First-principles data

NbAu₂ (P6/mmm, no. 191) by PET-OMAD-S (machine-learned potential) -> unit cell volume (3 atoms) 50.36 Å³
CsFeSiO₄ (C2, no. 5) by DFT (r2SCAN) -> unit cell volume 1954 Å³, number of formula units Z 16
Ta2RuRhGaAl (Amm2) by r²SCAN+SOC -> unit cell volume 181.4 Å³, number of formula units Z 2, volume per atom 15.12 Å³
Li₅Ta₃O₁₀ (P-1, no. 2) by DFT (r2SCAN) -> unit cell volume 384.1 Å³, number of atoms in the cell 36
In2TeSe (Pmn21) by r²SCAN+D3(BJ) -> unit cell volume 525.8 Å³, number of formula units Z 4
WSnS4 (P-3m1) by PBE+D3(BJ) -> unit cell volume 235.0 Å³, number of atoms in the cell 12
PbSnNb₂S₄ (P3m1, no. 156) by DFT (r2SCAN) -> unit cell volume (Z = 2) 348.2 Å³
AtI (astatine monoiodide) (Cmc2₁, no. 36) by r²SCAN+D4 -> unit cell volume (Z = 4) 398.6 Å³
LuAgAs₂ (P4/nmm, no. 129) by DFT (r2SCAN) -> unit cell volume (Z = 2) 157.8 Å³, volume per atom 19.73 Å³
cubic barium zirconium oxide (Pm-3m, no. 221) by DFT-LDA -> unit cell volume (Z = 1) 71.51 Å³
CuPt-ordered Ga2PAs (R3m) by DFT (PBEsol) -> unit cell volume (hexagonal axes) 261.5 Å³, number of formula units Z 3, volume per atom 21.79 Å³
SnSiGe2 (P3m1) by PET-OMat-S (machine-learned potential) -> unit cell volume 103.2 Å³, number of formula units Z 1